Computed values

Formula, Symmetry, Theory, Result
Ba2HfPbO6, "P4/mmm, #123", PET-OMAD-S+D3(BJ) (machine-learned potential), volume of the conventional unit cell (10 atoms) 147.3 Å³
Eu2HgCd, "I4/mmm, #139", DFT-PBE, volume of the conventional unit cell 238.4 Å³; number of formula units Z 2
Pt3Ag2, "P-3m1, #164", DFT-r2SCAN, volume of the conventional unit cell 79.51 Å³; number of formula units Z 1
Li2TaBiO6, "R3, #146", SevenNet-l3i5+D3(BJ) (machine-learned potential), "volume of the conventional unit cell (hexagonal axes, Z = 3) 335.0 Å³; volume per atom 11.17 Å³"
Ta2Os, I4/mcm, DFT-r2SCAN, volume of the conventional unit cell 210.5 Å³; number of formula units Z 4
Hg2Mn2N, "Cmmm, #65", PET-OMat-S (machine-learned potential), volume of the conventional unit cell 183.2 Å³; number of atoms in the cell 10
CsRbCaCl4, "I4mm, #107", MS2, volume of the conventional unit cell 485.3 Å³; number of atoms in the cell 14
Mg3N2, R-3c, PET-OMAD-S (machine-learned potential), "volume of the conventional unit cell (hexagonal axes, Z = 6) 361.6 Å³"
Cu2ZnGeS3Te, "Cm, #8", DFT-r2SCAN, volume of the conventional unit cell (16 atoms) 327.3 Å³
YInGa2N4, "Cm, #8", PET-OMat-S (machine-learned potential), volume of the conventional unit cell 196.7 Å³; number of formula units Z 2; volume per atom 12.29 Å³
SrBr2, "P-3m1, #164", r2SCAN+rVV10, volume of the conventional unit cell (3 atoms) 109.8 Å³
Nb4CN2, "I4/mmm, #139", DFT-PBEsol, volume of the conventional unit cell (Z = 2) 165.9 Å³